formula  space group  theory  result
LuInF4  C2/c  DFT (PBEsol)  cell volume 429.9 Å³; number of atoms in the cell 24
Hg2 Si1 Te4  I-42m  DFT (PBEsol)  cell volume 463.9 Å³; number of atoms in the cell 14
Li2 Mg2 O5 Pb2  P-3m1  DFT (PBE)  cell volume (Z = 1) 134.3 Å³
Y2FePt4Ge3  P-4m2  DFT (r2SCAN)  cell volume 181.3 Å³; number of atoms in the cell 10; volume per atom 18.13 Å³
Bi2 Mg1  Cmcm  PET-OMat-S (machine-learned potential)  cell volume (12 atoms) 342.2 Å³; volume per atom 28.52 Å³
Co2 Sc2 Ta1  Cmmm  MACE-MPA-0 (machine-learned potential)  cell volume 172.8 Å³; number of atoms in the cell 10; volume per atom 17.28 Å³
SrPdO3  R-3c  DFT (r2SCAN)  cell volume (hexagonal axes) 369.9 Å³; number of formula units Z 6; volume per atom 12.33 Å³
InGeSbTe4  I-4m2  DFT (PBEsol)  cell volume 421.1 Å³; number of atoms in the cell 14; volume per atom 30.08 Å³
As2 P1 Rb6 Tl3  C2  vdW-DF3-opt1  cell volume 903.2 Å³; number of formula units Z 2; volume per atom 37.63 Å³
Ge1 N2 Ti4  Cmcm  DFT (PBEsol)  cell volume 337.7 Å³; number of atoms in the cell 28
cuprite-structure Ag2O  -  WC  cell volume (6 atoms) 106.0 Å³
Au1 Bi1 In1  P3m1  DFT (r2SCAN)  cell volume 237.5 Å³; number of formula units Z 3
F5 K4 Rb1  C2/m  DFT (r2SCAN)  cell volume 390.1 Å³; number of atoms in the cell 20
C1 Mg6 Si1 Te2  Fm-3m  DFT (LDA)  cell volume (40 atoms) 818.2 Å³; volume per atom 20.45 Å³
Heusler TiCo2Al  Fm-3m  DFT (r2SCAN)  cell volume 195.0 Å³; number of formula units Z 4
Ag1 Al1 Mg1 Se3  Cm  PET-OMat-S (machine-learned potential)  cell volume (Z = 2) 310.8 Å³
B6 Hf1 Ta2  C2/m  DFT (PBE)  cell volume (Z = 2) 169.9 Å³
Al2 I3 K1 S2  P-1  DFT (PBE)  cell volume 786.2 Å³; number of atoms in the cell 16
Ga5 Ge1 Ru2  Pnnm  DFT (PBEsol)  cell volume 277.0 Å³; number of formula units Z 2; volume per atom 17.31 Å³
NiIr7  Fm-3m  DFT (PBEsol)  cell volume (32 atoms) 439.5 Å³
O13 Th5 Y2  R3m  DFT (r2SCAN)  cell volume (hexagonal axes) 895.8 Å³; number of formula units Z 3
TaZrWSi6  Fmm2  rSCAN  cell volume (36 atoms) 531.2 Å³
Au4 Be1 O6  R-3m  optB88-vdW  cell volume (hexagonal axes) 493.9 Å³; number of atoms in the cell 33
Bi2 Eu1 Li2 Sr1  P-3m1  DFT (r2SCAN)  cell volume 173.3 Å³; number of atoms in the cell 6
Na2 Pt1 S2  Cmc2_1  r2SCAN+rVV10  cell volume (20 atoms) 392.6 Å³
Ca3 F8 Tl2  C2/m  r2SCAN+rVV10  cell volume 504.1 Å³; number of formula units Z 2
Cd1 S1 Se1 Zn1  Pm  PET-OMAD-S (machine-learned potential)  cell volume 187.3 Å³; number of formula units Z 2
As1 Ca2 P3 Si2  Cmm2  DFT (r2SCAN)  cell volume 390.2 Å³; number of formula units Z 2
Cs1 H6 In1 Li1 Rb1  P3m1  r2SCAN+SOC  cell volume 171.2 Å³; number of atoms in the cell 10
Ag1 Co1 Ru1 Sc1 Sr1  I4/mmm  DFT (r2SCAN)  cell volume 463.2 Å³; number of atoms in the cell 20
As4 Ir3 La2 Pt1  P-4m2  DFT (r2SCAN)  cell volume (10 atoms) 190.0 Å³
C2 Hf1 Si1  P6_3mc  DFT (PBEsol)  cell volume (Z = 2) 104.2 Å³